Simulation summary

compound	space group	functional	magnetic moment [μB per formula unit]
iron cobalt phosphide (Fe$_{5}$CoP$_{2}$)	P1	DFT-r2SCAN	12.84